At the r2SCAN level, DyCo3Si2 (Imma) shows a unit cell volume of 317.5 Å³, a number of atoms in the cell of 24 and a volume per atom of 13.23 Å³.

At the r²SCAN+U level, Rb3NiF7 (P4/mbm) shows a unit cell volume (22 atoms) of 367.2 Å³ and a volume per atom of 16.69 Å³.

According to r²SCAN-L, TaSi (Pnma) has a unit cell volume (8 atoms) of 121.9 Å³ and a volume per atom of 15.23 Å³.

At the MACE-MPA-0 (machine-learned potential) level, CsRbHgTe (P4_222) shows a unit cell volume (Z = 4) of 691.7 Å³ and a volume per atom of 43.23 Å³.

According to r²SCAN+rVV10, InSiS3 (P-31m) has a unit cell volume (Z = 2) of 218.5 Å³.

According to SevenNet-0 (machine-learned potential), Zr3Mo (Immm) (remark: doubtful: it relaxed to a cell whose proportions differ from the given one's by over 8%) has a unit cell volume (8 atoms) of 167.7 Å³.

According to TM, GaAl4As2Bi3 (I-4m2) has a unit cell volume (Z = 2) of 554.0 Å³ and a volume per atom of 27.70 Å³.

According to MACE-MPA-0 (machine-learned potential), CdIn2SnO6 (P-6m2) has a unit cell volume (10 atoms) of 144.4 Å³.

According to PBE, CuBr2Cl4 (C2/m) has a unit cell volume of 596.4 Å³ and a number of formula units Z of 2.

According to r2SCAN, Na3AsS4 (I-43m) has a unit cell volume of 346.7 Å³, a number of atoms in the cell of 16 and a volume per atom of 21.67 Å³.

According to LDA, GeSn2S3Se3 (Cm) has a unit cell volume of 400.8 Å³, a number of formula units Z of 2 and a volume per atom of 22.26 Å³.

At the SevenNet-l3i5 (machine-learned potential) level, Zn4S3Se (P3m1) shows a unit cell volume (8 atoms) of 169.0 Å³.